DFT results

formula & space group & method & result \\
\hline
Y2Sc2AlInP6 & P2/m & r2SCAN & unit cell volume 243.1 Å³; number of formula units Z 1 \\
half-Heusler ScAuPb & - & TM & unit cell volume (12 atoms) 280.8 Å³ \\